Q: What does band alignment (HSE06, as a correction to r2SCAN+rVV10) give for the (20-1) surface of TlCr$_{3}$S$_{5}$ (space group C2/m, No. 12) (remark: about 0.4 eV more on a face of like energy)?
A: The minimum band offset relative to CdTe (HSE06) is -0.41 eV.